Within DFT (r2SCAN), Ca2Ir3Si5 (space group C2/c) is found to have a density of states at the Fermi energy including spin-orbit interaction of 0.21 per eV per atom and an E_coh (SOC) of 5.51 eV per atom.
ScPtGa (space group Pnma) was studied in DFT (r2SCAN), where its density of states at the Fermi energy including spin-orbit interaction equals 0.42 per eV per atom.
Within DFT (r2SCAN), Au2AgCa (space group P4/mmm) is found to have a density of states at the Fermi energy including spin-orbit interaction of 0.28 per eV per atom.
Ga2PdIrCa (space group P4/nmm) was studied in DFT (r2SCAN), where its density of states at the Fermi energy including spin-orbit interaction equals 0.37 per eV per atom.
Mo2Pd6Pt (space group C2/m) was studied in DFT (r2SCAN), where its density of states at the Fermi energy including spin-orbit interaction equals 0.87 per eV per atom.
GaInAu2Sr (space group I-4m2) was studied in DFT (r2SCAN), where its density of states at the Fermi energy including spin-orbit interaction equals 0.48 per eV per atom.
Within DFT (r2SCAN), PtIr2Mg3La3 (space group P-62m) is found to have a density of states at the Fermi energy including spin-orbit interaction of 0.48 per eV per atom and an E_coh (SOC) of 4.59 eV per atom.
ZrPu3Rb4Se8 (space group R-3m) was studied in r2SCAN+rVV10, where its density of states at the Fermi energy including spin-orbit interaction equals 0.86 per eV per atom.
Ca2MgRh2Sn3 (space group Cm) was studied in DFT (r2SCAN), where its density of states at the Fermi energy including spin-orbit interaction equals 0.42 per eV per atom.
PbAg2TlF8 (space group P2/m) was studied in DFT (r2SCAN), where its density of states at the Fermi energy including spin-orbit interaction equals 0.29 per eV per atom.
Y3NiGa3Sn2 (space group P-62m) was studied in DFT (r2SCAN), where its density of states at the Fermi energy including spin-orbit interaction equals 0.53 per eV per atom.
SnNiCoSc (space group F-43m) was studied in DFT (r2SCAN), where its density of states at the Fermi energy including spin-orbit interaction equals 0.23 per eV per atom.
Within DFT (r2SCAN), CoNbHfSi2 (space group C2/m) is found to have a density of states at the Fermi energy including spin-orbit interaction of 0.47 per eV per atom and an E_coh (SOC) of 6.02 eV per atom.
EuNpO4(OH)·H2O (space group P-1) was studied in DFT (r2SCAN), where its density of states at the Fermi energy including spin-orbit interaction equals 0.57 per eV per atom.
Sn3PtIr2La3 (space group P-62m) was studied in DFT (r2SCAN), where its density of states at the Fermi energy including spin-orbit interaction equals 0.41 per eV per atom.
Within DFT (r2SCAN), TaZr14Hf (space group Amm2) is found to have a density of states at the Fermi energy including spin-orbit interaction of 1.10 per eV per atom and an E_coh (SOC) of 5.65 eV per atom.